Li₃FeSiO₅ in P1 / r²SCAN+U / theoretical density: 3.82 g/cm^3 / energy above the lowest-energy combination of other phases: 101 meV/atom
HfBBr in R3m / r²SCAN+rVV10 / theoretical density: 9.06 g/cm^3 / energy above the lowest-energy combination of other phases: 114 meV/atom / cohesive energy (E_coh): 6.01 eV per atom / N(EF): 0.19 per eV per atom
D03-ordered Fe₃Co / GGA-PBE / theoretical density: 8.14 g/cm^3 / energy above the lowest-energy combination of other phases: 3 meV/atom / cohesive energy (E_coh): 4.98 eV per atom / N(EF): 0.57 per eV per atom
BaIrGaGe2 in Imm2 / r2SCAN meta-GGA / theoretical density: 8.39 g/cm^3 / energy above the lowest-energy combination of other phases: 55 meV/atom / cohesive energy (E_coh): 4.51 eV per atom / N(EF): 0.44 per eV per atom
PbCdI₄ in C2/m / r²SCAN+rVV10 / theoretical density: 5.82 g/cm^3 / energy above the lowest-energy combination of other phases: 15 meV/atom / cohesive energy (E_coh): 2.41 eV per atom
Zn₃PoBr₄ in P1 / r²SCAN+rVV10 / theoretical density: 5.06 g/cm^3 / energy above the lowest-energy combination of other phases: 36 meV/atom / cohesive energy (E_coh): 2.47 eV per atom
Li₂MoSiO₅ in P4/nmm, no spin / r2SCAN meta-GGA / theoretical density: 3.85 g/cm^3 / cohesive energy (E_coh): 5.42 eV per atom
LuOs₂Be₄ in P4₂/mnm / r2SCAN meta-GGA / theoretical density: 11.24 g/cm^3 / energy above the lowest-energy combination of other phases: 308 meV/atom / cohesive energy (E_coh): 5.13 eV per atom / N(EF): 0.31 per eV per atom